DFT-r2SCAN predicts that YNiGa2 (space group R-3m) has a density of states within about 0.2 eV of the Fermi level of 0.529 states/eV per atom, a mean Fermi velocity of 4.682 10⁵ m/s, a Drude plasma energy (mean over directions) of 4.674 eV, a Drude plasma energy (in the basal plane) of 5.354 eV, a Drude plasma energy (along c) of 2.864 eV and a resistivity times mean free path, ρλ (mean over directions) of 13.56 10⁻¹⁶ Ω m². DFT-PBEsol gives CHfV₂ (space group Cmcm) a density of states within about 0.2 eV of the Fermi level of 0.712 states/eV per atom. DFT (LDA) predicts that CaPt₃SrZn (space group R3m) (-0.75% [11̄00] uniaxial strain) has a density of states within about 0.2 eV of the Fermi level of 0.272 states/eV per atom, an energy relative to the unstrained cell of 0.552 meV/atom and a uniaxial stress, positive in tension of -1.318 GPa. DFT-PBEsol predicts that AgAuMg₂ (space group Fm3̄m) has a density of states within about 0.2 eV of the Fermi level of 0.271 states/eV per atom, a mean Fermi velocity of 12.64 10⁵ m/s, a Drude plasma energy (mean over directions) of 8.224 eV and a resistivity times mean free path, ρλ (mean over directions) of 9.549 10⁻¹⁶ Ω m².